DFT results

CdS(11-20) (P6_3mc) covered by CuI(110) (F-43m)
functional: r2SCAN+rVV10 with HSE06 band edges
valence offset (film less substrate): 1.42 eV
conduction offset (film less substrate): 1.78 eV

LiCoO2(10-14) (R-3m) covered by LiCl(100) (Fm-3m)
functional: r2SCAN+rVV10 with HSE06 band edges
valence offset (film less substrate): -1.27 eV
conduction offset (film less substrate): 2.37 eV

I-42d CdGeAs2(110) on I-42d CdSiAs2(110), fit 3
functional: r2SCAN+rVV10 with dielectric-dependent hybrid r2SCAN band edges
remark: this method missed its lab check
valence offset (film less substrate): 0.28 eV
conduction offset (film less substrate): -0.80 eV

MgS(100) (Fm-3m) covered by ZrO2(001) (P4_2/nmc)
functional: r2SCAN+rVV10 with HSE06 band edges
valence offset (film less substrate): -2.04 eV
conduction offset (film less substrate): -0.187 eV

InGaSb2(100) (P-4m2) [zincblende (110)] covered by CdTe(110) (F-43m)
functional: r2SCAN+rVV10
remark: not checked against measurements
valence offset (film less substrate): -0.79 eV
conduction offset (film less substrate): 0.28 eV

I4/mmm Ba2ZrO4(001) on F-43m TiPtSn(110)
functional: r2SCAN+rVV10 with HSE06 band edges
valence offset (film less substrate): -3.94 eV
conduction offset (film less substrate): -0.535 eV

P6322 BaAl2O4(0001) on P-3m1 Ge2As2Te5(0001)
functional: r2SCAN+rVV10 with HSE06 band edges
valence offset (film less substrate): -2.09 eV
conduction offset (film less substrate): 3.09 eV

NaYS2(10-14) (R-3m) covered by BiOBr(001) (P4/nmm)
functional: r2SCAN+rVV10 with HSE06 band edges
valence offset (film less substrate): -2.05 eV
conduction offset (film less substrate): -2.44 eV

Sr3As4(110) (Fdd2) covered by ZnS(10-10) (P6_3mc) [4H polytype]
functional: r2SCAN+rVV10 with HSE06 band edges
valence offset (film less substrate): -1.41 eV
conduction offset (film less substrate): 0.90 eV

P-3m1 SnS2(0001) on Imma Zn2SnO4(101) [spinel (111)]
functional: r2SCAN+rVV10 with HSE06 band edges
valence offset (film less substrate): -1.04 eV
conduction offset (film less substrate): -1.58 eV

GaAs(110) (F-43m) covered by OsAl2(110) (I4/mmm), fit 3
functional: r2SCAN+rVV10 with HSE06 band edges
valence offset (film less substrate): 0.238 eV
conduction offset (film less substrate): -0.0338 eV

AgInS2(110) (I-42d) covered by ZnSnP2(110) (I-42d)
functional: HSE06
remark: not checked against measurements
valence offset (film less substrate): 0.54 eV
conduction offset (film less substrate): 0.81 eV

RuS2(100) (Pa-3) covered by SnF4(001) (I4/mmm)
functional: r2SCAN+rVV10 with HSE06 band edges
valence offset (film less substrate): -4.86 eV
conduction offset (film less substrate): -1.06 eV

C2/c MgGeO3(010) on Cmcm InVO4(001)
functional: r2SCAN+rVV10 with HSE06 band edges
valence offset (film less substrate): 0.93 eV
conduction offset (film less substrate): 0.87 eV

Cs2P3(111) (Fmmm) covered by RuAs2(101) (Pnnm)
functional: r2SCAN+rVV10 with HSE06 band edges
valence offset (film less substrate): 0.119 eV
conduction offset (film less substrate): -0.272 eV

Bi2GeO5(100) (Cmc2_1) covered by Si(100) (Fd-3m)
functional: r2SCAN+rVV10 with HSE06 band edges
valence offset (film less substrate): 2.19 eV

LaScO3(100) (Pnma) covered by CuGaSe2(110) (I-42d)
functional: r2SCAN+rVV10 with HSE06 band edges
valence offset (film less substrate): 2.77 eV
conduction offset (film less substrate): -1.70 eV

LaAlO3(110) (Pm-3m) covered by TlI(010) (Cmcm)
functional: r2SCAN+rVV10 with HSE06 band edges
valence offset (film less substrate): 1.93 eV
conduction offset (film less substrate): -0.688 eV

YOF(01-12) (R-3m) covered by GeTe(11-20) (R3m)
functional: r2SCAN+rVV10 with HSE06 band edges
valence offset (film less substrate): 3.99 eV
conduction offset (film less substrate): -1.96 eV

AgInTe2(001) (I-42d) covered by TaON(11-1) (P2_1/c)
functional: r2SCAN+rVV10 with HSE06 band edges
valence offset (film less substrate): -2.37 eV
conduction offset (film less substrate): -0.09 eV

CuBr(110) (F-43m) covered by CdSiAs2(110) (I-42d)
functional: r2SCAN+rVV10 with HSE06 band edges
remark: this method missed its lab check
valence offset (film less substrate): 0.41 eV
conduction offset (film less substrate): -0.33 eV

Pnma GeS(001) on Fm-3m HfO2(110)
functional: r2SCAN+rVV10 with HSE06 band edges
valence offset (film less substrate): 2.21 eV
conduction offset (film less substrate): -1.54 eV

DyNiSb(100) (F-43m) covered by Ba5Sb4(100) (Cmce)
functional: r2SCAN+rVV10 with HSE06 band edges
remark: 4f levels left out
valence offset (film less substrate): -0.229 eV
conduction offset (film less substrate): 0.0525 eV

R-3m NaYS2(0001) on Pnnm InS(010)
functional: r2SCAN+rVV10 with HSE06 band edges
valence offset (film less substrate): 1.50 eV
conduction offset (film less substrate): 2.79 eV